compound; symmetry; system; method; calculated G0W0 band gap [eV]
BaS2C2N2; C2/c, No. 15; -; G0W0@r2SCAN; 6.58
Bi4GeS7; C2/m, No. 12; against: CdTe; G0W0@r2SCAN; 1.10